Calculated properties

UK2RbBr6 (space group R3) was studied in r2SCAN+U, where its net spin moment equals 0.30 μ_B/atom.
FeCoSi (space group Pnma) (-1.2% biaxial strain in the (010) plane) was studied in DFT-HSE06, where its net spin moment equals 1.22 μ_B/atom.
Ga2PdCo2IrMn2 (space group P-4m2) was studied in TASK, where its net spin moment equals 1.26 μ_B/atom.
Fe3Mg2As (space group R-3m) was studied in DFT-r2SCAN, where its net spin moment equals 0.00 μ_B/atom.
Within DFT-r2SCAN, CuAcLaO4 (space group I4mm) is found to have a net spin moment of 0.00 μ_B/atom.
Within r2SCAN+U, Np2CaLiO8 (space group Cm) is found to have a net spin moment of 0.08 μ_B/atom.
Within r2SCAN+rVV10, Rb5Cr2S6 (space group C2/c) is found to have a net spin moment of 0.38 μ_B/atom.
U2YK3S6 (space group C2/m) was studied in r2SCAN+rVV10, where its net spin moment equals 0.50 μ_B/atom.
Gd3O4 (space group P-3m1) was studied in DFT-r2SCAN (remark: the magnetic order is undecided), where its net spin moment equals 0.13 μ_B/atom.
KTe3O6F (space group R-3) was studied in r2SCAN+rVV10, where its net spin moment equals 0.00 μ_B/atom.
Within DFT (LDA), AlB2-type CrB2 (space group P6/mmm) (+1.5% biaxial strain in the (11-20) plane) is found to have a net spin moment of 0.33 μ_B/atom.
Within DFT-PBEsol, the (100) facet of Co2RhIr (space group I-4m2) (3.6 Å film) is found to have a net spin moment of 1.12 μ_B/atom.
LaGeNbSe5 (space group P4/nmm) was studied in r2SCAN+rVV10, where its net spin moment equals 0.00 μ_B/atom.
U2BaRb2S7 (space group I4/mmm) was studied in r2SCAN+rVV10, where its net spin moment equals 0.00 μ_B/atom.
Within DFT-r2SCAN, TiSiH (space group Cmcm) is found to have a net spin moment of 0.00 μ_B/atom.
Co2O7C2 (space group C2) was studied in r2SCAN+U, where its net spin moment equals 0.00 μ_B/atom.
Sn2GaLa8 (space group C2/m) was studied in DFT-r2SCAN, where its net spin moment equals 0.09 μ_B/atom.
V2MnSe2S2 (space group C2/m) was studied in DFT-r2SCAN, where its net spin moment equals 0.14 μ_B/atom.
A (10-10) film of Zr3Mn3Ge2Si (about 11 Å thick (on the ordered crystal's own axes), with Pb for the outermost Ge) was studied in DFT-PBEsol, where its net spin moment equals 0.67 μ_B/atom.
AgRuO(PO4) (space group C2/m) was studied in r2SCAN+rVV10, where its net spin moment equals 0.00 μ_B/atom.
Within DFT-r2SCAN, CuPtSbO6 (space group P-31c) is found to have a net spin moment of 0.22 μ_B/atom.
Within SCAN, W10O29 (space group P2/m) is found to have a net spin moment of 0.00 μ_B/atom.
CrAlSbO6 (space group P4_2nm) was studied in DFT-HSE06, where its net spin moment equals 0.00 μ_B/atom.
FeCaGe2 (space group P2_1/m) was studied in DFT-r2SCAN, where its net spin moment equals 0.00 μ_B/atom.
Within DFT-PBEsol, Ce8Sb2S15 (space group I4_1cd) is found to have a net spin moment of 0.32 μ_B/atom.
ZrNiGe2 (space group P4/nmm) was studied in DFT-r2SCAN, where its net spin moment equals 0.15 μ_B/atom.
Within r2SCAN+U, ZrUBa2O6 (space group C2/m) is found to have a net spin moment of 0.00 μ_B/atom.
W6ThLa3O24 (space group P-1) was studied in DFT-HSE06, where its net spin moment equals 0.00 μ_B/atom.
Cr3Si-type PtMo3 was studied in revTPSS, where its net spin moment equals 0.00 μ_B/atom.
CuY2Mg (space group P4mm) (on the lattice of MgY2Ag) was studied in DFT-HSE06, where its net spin moment equals 0.34 μ_B/atom.
PtFeBaP2 (space group F222) was studied in BLYP, where its net spin moment equals 0.00 μ_B/atom.
Within DFT-r2SCAN, YAsO4 (space group P2_1/c) is found to have a net spin moment of 0.00 μ_B/atom.